DFT results

Within HSE06, Ca₂TaNO₃ (Cmcm) (lattice fixed to that of Sr₂TaNO₃) is found to have a calculated E_gap of 1.93 eV.

CaPdN (P4₂/mmc) was studied in r2SCAN, where its ε′(633 nm) equals 0.98 and its imaginary part of the dielectric function at 633 nm equals 4.7.

Within r2SCAN with spin–orbit coupling, holes in Ca₂TiSiO₆ (Fm-3m) is found to have a maximum power factor per unit relaxation time (PF/τ) at 300 K of 30 ×10¹⁰ W/(m K² s), a maximum power factor per unit relaxation time (PF/τ) at 600 K of 68 ×10¹⁰ W/(m K² s) and a maximum power factor per unit relaxation time (PF/τ) at 900 K of 95 ×10¹⁰ W/(m K² s).

A Sn vacancy (V_{Sn}) in ordered ZnSn₀.₅Si₀.₅N₂ (Pmn2₁) was studied in r2SCAN with HSE06 band edges, where its emission linewidth at 300 K for hole capture by the +1 charge state equals 0.52 eV.

Ba₆Pd₂PtAu (R3) was studied in r2SCAN, where its mean Bader atomic volume of barium equals 37.4 Å3, its mean Bader atomic volume of palladium equals 45.3 Å3, its mean Bader atomic volume of platinum equals 45.0 Å3 and its mean Bader atomic volume of gold equals 48.2 Å3.

Sr2NiRhO6 (I4/m) (at 300 K) was studied in r2SCAN+U, where its frequency ω at which the normalized cumulative κL reaches 50% equals 88 cm^-1 and its frequency ω at which the normalized cumulative κL reaches 90% equals 364 cm^-1.

α-CrO(OH) (R3m) was studied in r2SCAN+U+rVV10 and HSE06, where its highest longitudinal piezoelectric constant e equals 4.08 C/m², its maximum longitudinal piezoelectric strain coefficient equals 16.9 pC/N, its maximum shear piezoelectric coefficient d equals 11.4 pC/N, its hydrostatic d coefficient magnitude equals 18.8 pC/N, its piezoelectric voltage constant g33 maximized over crystal orientation equals 99.5 mV m/N and its max. coupling kt² equals 41.8 %.

Within r2SCAN, Ce₂GeNbN₅ (Cmc2₁) is found to have a 5d orbital population per Ce atom (occupied states) of 1.5, a band center ε_5d − EF of occupied Ce states of -4.11 eV, a 4f orbital population per Ce atom (occupied states) of 1.1, a band center ε_4f − EF of occupied Ce states of -1.09 eV, a 4s orbital population per Ge atom (occupied states) of 0.7 and a band center ε_4s − EF of occupied Ge states of -10.38 eV.

The (102) surface of Pd8GaSn2 (P4/mmm) was studied in r2SCAN, where its work function Φ equals 4.47 eV.

gamma-Si₃N₄ (Fd-3m) was studied in r2SCAN, where its Froehlich coupling parameter of the electron polaron equals 0.794, its electron polaron binding energy equals 101 meV, its electron polaron effective mass equals 0.46 m_0, its hole Fröhlich coupling constant equals 1.59, its polaronic binding energy of a hole equals 205 meV and its hole-polaron mass m_pol equals 1.3 m_0.

HgCd₂Te₂Se (Cmc2₁) was studied in r2SCAN+rVV10, where its rigidity modulus equals 13.1 GPa, its E equals 35.8 GPa, its lateral contraction ratio ν equals 0.37, its density ρ equals 6.46 g/cm^3, its hydrostatic bulk modulus equals 45.4 GPa and its universal elastic anisotropy index equals 0.30.

Within HSE06, double perovskite Ba₂MgWO₆ is found to have a calculated minimum vertical gap between the valence and conduction bands of 4.39 eV, a calculated band gap with SOC of 4.32 eV and a calculated smallest direct gap including spin–orbit coupling (SOC) of 4.38 eV.

Within r2SCAN, a Zr₂Ti₃RuN₆(010) slab (C2/m) (t_film = 13.8 Å) is found to have a work function Φ of 2.96 eV.

BaAu₆Si₂ (P4/mmm) was studied in r2SCAN, where its total DOS at the Fermi energy calculated with SOC equals 0.25 per eV per atom.

Within r2SCAN with spin–orbit coupling, holes in brannerite-type CdV₂O₆ is found to have a (PF/τ)_max (300 K, abs(S) ≥ 100 μV/K) of 15 ×10¹⁰ W/(m K² s).

Within r2SCAN+rVV10, orthorhombic SiS₂ (110) covered by cubic TmAu (110), fit 2 is found to have a shortest nearest-neighbor distance across the interface of 2.65 Å and an interface dipole of 0.149 eV.